[r2SCAN+rVV10] C13H13BrCuN2O2 in No. 2: cell volume V = 624.0 Å³, number of atoms in the cell = 64
[r²SCAN] MgTa2O6 (magnesium tantalate) in No. 136: cell volume V = 205.2 Å³, number of atoms in the cell = 18, volume per atom = 11.40 Å³
[r2SCAN+rVV10] CdBeTe2 in No. 122: cell volume V = 444.0 Å³, number of atoms in the cell = 16, volume per atom = 27.75 Å³
[r²SCAN] K3Na3(NO2)Br5 in P1: cell volume V (Z = 1) = 370.2 Å³, volume per atom = 26.44 Å³
[r2SCAN-L] Hf2CP in P63/mmc: cell volume V = 121.1 Å³, number of formula units Z = 2
[HSE06] MgHgTe2 in Pmn21: cell volume V = 276.2 Å³, number of atoms in the cell = 8, volume per atom = 34.53 Å³
[SevenNet-0 (machine-learned potential)] Fe2MnB2 in P4/mbm (remark: doubtful: it relaxed to a cell whose proportions differ from the given one's by over 8%): cell volume V (Z = 2) = 85.81 Å³
[r2SCAN-L] HfZrCSb in No. 187: cell volume V = 141.8 Å³, number of atoms in the cell = 8
[PBEsol] RbNa2Au3BiAs in No. 160: cell volume V (hexagonal axes) = 619.7 Å³, number of atoms in the cell = 24
[MS-PBEl] Sc4As2PSe in No. 123: cell volume V (Z = 1) = 163.0 Å³
[HSE06] Pd4AgAl5 in No. 123: cell volume V = 146.5 Å³, number of formula units Z = 1
[rVV10] 6R-tantalum disulfide: cell volume V (hexagonal axes) = 357.8 Å³, number of formula units Z = 6, volume per atom = 19.88 Å³